formula & space group & theory & unit cell volume (10 atoms) [Å³] & volume per atom [Å³] \\
\hline
Ca$_2$MgIr$_4$Ge$_3$ & P-4m2 & r2SCAN meta-GGA & 181.3 & 18.13 \\